| formula | space group | measured | functional | result |
|---|---|---|---|---|
| rhombohedral AuScO2 | R-3m, No. 166 | - | r²SCAN | constant-volume heat capacity at 50 K 20.8 J/(mol K); constant-volume heat capacity at 100 K 38.0 J/(mol K); constant-volume heat capacity at 200 K 65.2 J/(mol K); constant-volume heat capacity at 298 K 80.0 J/(mol K); constant-volume heat capacity at 600 K 94.0 J/(mol K); constant-volume heat capacity at 1000 K 97.6 J/(mol K) |
| orthorhombic Fe2Co3Pt3 | Pmmm, No. 47 | - | r²SCAN | E above hull 34 meV per atom; cohesive energy 5.29 eV/atom; DOS at EF 0.47 per eV per atom; unrenormalised electronic heat capacity coefficient 8.80 mJ/(mol K²); crystallographic density Dx 13.87 g cm⁻³; formation energy with SOC -0.207 eV/atom |
| BaCu9Si4 | I4/mcm | - | r²SCAN | constant-volume heat capacity at 50 K 77 J/(mol K); constant-volume heat capacity at 100 K 199 J/(mol K); constant-volume heat capacity at 200 K 295 J/(mol K); constant-volume heat capacity at 298 K 323 J/(mol K); constant-volume heat capacity at 600 K 343 J/(mol K); constant-volume heat capacity at 1000 K 347 J/(mol K) |
| monoclinic Ca2Fe9O13 | C2/m, No. 12 | - | r²SCAN | E above hull 52 meV per atom; cohesive energy 5.27 eV/atom; DOS at EF 0.26 per eV per atom; unrenormalised electronic heat capacity coefficient 14.4 mJ/(mol K²); crystallographic density Dx 5.24 g cm⁻³ |
| tetragonal Ti2Si | I4/mcm, No. 140 | - | PBEsol+DMFT | linear specific heat coefficient γ 4.053 mJ/(mol K²) |
| cubic Ni2In | Fd-3m, No. 227 | - | PBEsol+DMFT | linear specific heat coefficient γ 17.286 mJ/(mol K²) |
| monoclinic MoAs2 | P2_1, No. 4 | - | PBEsol+DMFT | linear specific heat coefficient γ 1.746 mJ/(mol K²) |
| cubic GaSb | - | linear thermal expansion coefficient 6.1 10⁻⁶/K (cubic, single crystal, 300 K), Grüneisen parameter 0.75 (high-temperature value, thermal expansion), heat capacity 48.16 J/(mol K) (sphalerite, 273.2 K), standard entropy 18.18 cal/(mol K) (298.15 K) | r²SCAN | average linear thermal expansion coefficient at 300 K 6.739 ppm/°C; Grüneisen γ(300 K) 0.803; CP(T = 300 K) 47.74 J/(mol K); standard entropy at 298.15 K 75.40 J/(mol K) |